Compound, Symmetry, Theory, Conventional cell volume (Z = 4) [Å³]
BaRhSb2, Cmcm, r²SCAN+rVV10, 431.8